Within r2SCAN meta-GGA, triclinic NaPbVO4 in #2 (spin polarization neglected) is found to have a density of 4.72 g/cm3 and an atomization energy per atom of 4.98 eV/atom.

Within r2SCAN meta-GGA, tetragonal RhZnAl in #107 is found to have a density of 7.91 g/cm3, a decomposition energy (negative if stable) of 158 meV/atom, an atomization energy per atom of 4.12 eV/atom and an electronic DOS g(EF) of 0.34 per eV per atom.

Within r²SCAN+U, orthorhombic Fe2V3O8 in #36 is found to have a density of 4.65 g/cm3 and a decomposition energy (negative if stable) of 26 meV/atom.

GdMnAu2 in R-3m was studied in r2SCAN meta-GGA, where its density equals 11.98 g/cm3, its atomization energy per atom equals 4.14 eV/atom and its electronic DOS g(EF) equals 0.514 per eV per atom.

Measurements on BaTiO3 (P4mm) find a density of 6.02 g/cm³ (perovskite). tetragonal barium titanate was studied in r2SCAN meta-GGA, where its density equals 5.97 g/cm3, its decomposition energy (negative if stable) equals -39 meV/atom and its atomization energy per atom equals 6.46 eV/atom.

When BeAl2O4 (Pnma) is measured, the density is 3.72 g/cm³ (chrysoberyl). Within r2SCAN meta-GGA, chrysoberyl (beryllium aluminate) is found to have a density of 3.71 g/cm3, a decomposition energy (negative if stable) of -17 meV/atom and an atomization energy per atom of 6.42 eV/atom.

orthorhombic Sc4GeSi3 in #25 was studied in GGA-PBEsol, where its density equals 3.91 g/cm3 and its electronic DOS g(EF) equals 0.51 per eV per atom.

Measurements on AgHgSBr (orthorhombic) find a density of 6.59 g/cm³ (X-ray density). Within r²SCAN+rVV10, AgHgSBr in P2/m is found to have a density of 6.84 g/cm3, a decomposition energy (negative if stable) of -23 meV/atom and an atomization energy per atom of 2.48 eV/atom.

Experimentally, PtO2 (hexagonal, P63/mmc) has a density of 10.2 g/cm³. Within GGA-PBE, trigonal platinum dioxide in #164 (spin polarization neglected) is found to have a density of 8.53 g/cm3 and an atomization energy per atom of 4.41 eV/atom.

hexagonal CaPb2Br6 in #189 was studied in r2SCAN meta-GGA, where its density equals 6.02 g/cm3, its decomposition energy (negative if stable) equals 51 meV/atom and its atomization energy per atom equals 3.17 eV/atom.

Ti2MoCd in Fm-3m was studied in r²SCAN+rVV10, where its density equals 7.56 g/cm3, its decomposition energy (negative if stable) equals 117 meV/atom, its atomization energy per atom equals 4.30 eV/atom and its electronic DOS g(EF) equals 1.00 per eV per atom.

tetragonal Ba5SrIn2O2 in #139 was studied in r²SCAN+rVV10, where its density equals 5.41 g/cm3 and its atomization energy per atom equals 3.85 eV/atom.

Within r2SCAN meta-GGA, cubic UCo3 in #221 is found to have a density of 13.17 g/cm3, a decomposition energy (negative if stable) of -6 meV/atom, an atomization energy per atom of 4.99 eV/atom and an electronic DOS g(EF) of 0.47 per eV per atom.

monoclinic Au3InBi in #9 was studied in r²SCAN+rVV10, where its density equals 13.62 g/cm3, its decomposition energy (negative if stable) equals 64 meV/atom, its atomization energy per atom equals 3.38 eV/atom and its electronic DOS g(EF) equals 0.30 per eV per atom.

cubic Sc3Tc in #225 was studied in r2SCAN meta-GGA, where its density equals 4.93 g/cm3, its decomposition energy (negative if stable) equals 170 meV/atom, its atomization energy per atom equals 4.59 eV/atom and its electronic DOS g(EF) equals 1.29 per eV per atom.

monoclinic AgSb2Se3Br in #11 was studied in r2SCAN meta-GGA, where its density equals 5.46 g/cm3, its decomposition energy (negative if stable) equals 36 meV/atom and its atomization energy per atom equals 2.72 eV/atom.

trigonal Mo2TaC2N in #164 was studied in GGA-PBEsol, where its density equals 10.97 g/cm3, its average nearest-neighbor distance equals 2.156 Å, its lattice parameter a equals 3.052 Å, its unit-cell edge length c equals 7.710 Å and its mean distance d_avg of the 6 nearest atoms from the Mo site equals 2.179 Å.

Within r2SCAN meta-GGA, triclinic NaRuO2 in #2 (spin polarization neglected) is found to have a density of 6.10 g/cm3 and an atomization energy per atom of 4.60 eV/atom.

In experiments on CsCaBr3 (Pm-3m), the density is 3.72 g/cm³ (Eu2+-doped). CsCaBr3 in Cmcm was studied in r²SCAN+rVV10, where its density equals 3.93 g/cm3, its decomposition energy (negative if stable) equals 10 meV/atom and its atomization energy per atom equals 3.73 eV/atom.

Within r2SCAN meta-GGA, ThSb in Pm-3m is found to have a density of 10.09 g/cm3, an atomization energy per atom of 5.18 eV/atom and an electronic DOS g(EF) of 0.498 per eV per atom.

As measured, Ba2TiGe2O8 (P4bm) has a density of 4.89 g/cm³ (fresnoite type, powder, X-ray). Within r2SCAN meta-GGA, tetragonal barium titanium germanate in #100 is found to have a density of 4.80 g/cm3, a decomposition energy (negative if stable) of 9 meV/atom and an atomization energy per atom of 5.71 eV/atom.

Experiment gives K2LiAlF6 (high-temperature form, P3m1) a density of 2.998 g/cm³ (single crystal, X-ray density, X-ray diffraction). Within r2SCAN meta-GGA, rhombohedral K2LiAlF6 in #166 is found to have a density of 3.04 g/cm3, a decomposition energy (negative if stable) of -29 meV/atom and an atomization energy per atom of 4.70 eV/atom.

Within r²SCAN+D4, C9N3Cl3 in C2 is found to have a density of 1.53 g/cm3 and a decomposition energy (negative if stable) of 342 meV/atom.

When SeO2 (downeyite, P42/mbc) is measured, the density is 4.161 g/cm³ (X-ray). Within r²SCAN+rVV10, beta-selenium dioxide in #26 is found to have a density of 4.41 g/cm3 and an atomization energy per atom of 3.55 eV/atom.

tetragonal ReAlSi in #129 was studied in r2SCAN meta-GGA, where its density equals 9.89 g/cm3, its decomposition energy (negative if stable) equals -126 meV/atom and its atomization energy per atom equals 5.79 eV/atom.

rhombohedral KHoS2 in #166 was studied in r²SCAN+rVV10, where its density equals 4.43 g/cm3 and its decomposition energy (negative if stable) equals -215 meV/atom.

orthorhombic Cs2Li3Mn3O8 in #22 was studied in r²SCAN+U, where its density equals 2.97 g/cm3 and its decomposition energy (negative if stable) equals 378 meV/atom.

Within GGA-PBE, orthorhombic Ni2Pd5Pt5Si6 in #38 is found to have a density of 11.71 g/cm3, a decomposition energy (negative if stable) of 13 meV/atom, an atomization energy per atom of 5.30 eV/atom and an electronic DOS g(EF) of 0.21 per eV per atom.

monoclinic AgAsSe2 in #9 was studied in r²SCAN+rVV10, where its density equals 6.18 g/cm3 and its atomization energy per atom equals 3.03 eV/atom.

Within r2SCAN meta-GGA, PbPa2ZrO8 in I-4 is found to have a density of 9.11 g/cm3, a decomposition energy (negative if stable) of 71 meV/atom and an atomization energy per atom of 7.02 eV/atom.

Within r²SCAN+rVV10, BOF in P42/m is found to have a density of 2.91 g/cm3, a decomposition energy (negative if stable) of 23 meV/atom and an atomization energy per atom of 6.10 eV/atom.

In the lab, Ni(OH)2 (P-3m1) shows a density of 3850 kg/m³ (β). Within r²SCAN+U+rVV10, beta-nickel hydroxide is found to have a density of 4.07 g/cm3 and a decomposition energy (negative if stable) of -15 meV/atom.